Calculated properties

K$_4$P$_3$ (Cmcm) by PET-MAD-S 1.6 (machine-learned potential) → unit-cell volume (Z = 4) 834.8 Å³
alpha-Na$_2$B$_4$O$_7$ (P$\bar{1}$) by vdW-DF-cx → unit cell volume (Z = 4) 592.3 Å³, volume per atom 11.39 Å³
Cd$_2$HgS$_2$Te (P3m1) by PET-MAD-S 1.6 (machine-learned potential) → cell volume (Z = 1) 171.9 Å³
CaCu$_2$Al (R$\bar{3}$m) by optB88-vdW+U → conventional cell volume (hexagonal axes) 230.5 Å³, number of atoms in the cell 12
Ta2CrB2 (P4/mbm) by r2SCAN meta-GGA → cell volume 112.8 Å³, number of formula units Z 2
TaCrB$_3$ (Cmcm) by DFT (PBEsol) → volume of the unit cell 175.2 Å³, number of formula units Z 4
Ca$_2$HfTiO$_6$ (P4/mcc) by optB88-vdW → volume of the unit cell 244.4 Å³, number of atoms in the cell 20
Rb$_2$Ag$_5$Au$_5$ (Pmmm) by r2SCAN meta-GGA → volume of the unit cell 268.6 Å³, number of formula units Z 1, volume per atom 22.38 Å³
MoSe$_2$ (Pnnm) by PET-MAD-S 1.6 (machine-learned potential) → unit-cell volume 117.5 Å³, number of formula units Z 2
Ba$_2$As$_2$O$_7$ (P$\bar{1}$) by HSE06 hybrid DFT → unit cell volume (Z = 4) 749.8 Å³, volume per atom 17.04 Å³
breithauptite (NiSb) (P63/mmc) by MACE-MPA-0 (machine-learned potential) → volume of the conventional unit cell 71.00 Å³, number of atoms in the cell 4
MgCd2Hg2Te5 (Imm2) by r2SCAN meta-GGA → unit cell volume 701.2 Å³, number of formula units Z 2
LaPb$_3$ (Pm$\bar{3}$m) by DFT (PBE) → unit-cell volume 122.9 Å³, number of atoms in the cell 4, volume per atom 30.72 Å³
galena (PbS) (Fm-3m) by rev-vdW-DF2 → unit cell volume (8 atoms) 212.0 Å³
ZnAu$_5$P (P4/mmm) by DFT (PBEsol) → unit cell volume (7 atoms) 118.7 Å³
Ce$_2$NiO$_2$Se$_2$ (P$\bar{4}$m2) by r2SCAN meta-GGA → volume of the conventional unit cell (7 atoms) 124.4 Å³, volume per atom 17.77 Å³
VPt$_4$S$_6$Se$_4$ (P3m1) by r2SCAN+rVV10 → cell volume V 294.5 Å³, number of formula units Z 1
YTiSbO6 (Pna21) by HSE06 hybrid DFT → volume of the unit cell (36 atoms) 419.0 Å³
HgAl$_2$SiO$_6$ (C2) by r2SCAN meta-GGA → unit cell volume 433.6 Å³, number of atoms in the cell 40
La2NiPd3As4 (C222) by HISS+SOC → unit-cell volume (Z = 2) 372.3 Å³
Be$_2$ZnCdTe$_4$ (Pm) by optPBE-vdW → unit cell volume 221.5 Å³, number of atoms in the cell 8
LaYGeN2O2 (P3m1) by WC → cell volume V 116.6 Å³, number of atoms in the cell 7
TlAuHfO$_5$ (P1) by r2SCAN meta-GGA → unit-cell volume 225.8 Å³, number of formula units Z 2
ErBiW$_2$O$_9$ (Pnma) by B3LYP → conventional cell volume 730.1 Å³, number of formula units Z 4